{"formula": "Nd2Fe2Si2C", "sg": "C2/m", "xc": "r²SCAN", "maximum sphere-projected spin moment m_s without 4f moments [Bohr magnetons]": 1.63}
{"formula": "CuDy₂SrO₅", "sg": "#62", "xc": "r2SCAN+U", "maximum sphere-projected spin moment m_s without 4f moments [Bohr magnetons]": 0.66, "energy of the lowest competing magnetic order relative to the lowest altermagnetic order [meV per magnetic atom]": -1.4}
{"formula": "HoCo3Ga2", "sg": "P6/mmm", "xc": "r²SCAN", "maximum sphere-projected spin moment m_s without 4f moments [Bohr magnetons]": 1.85}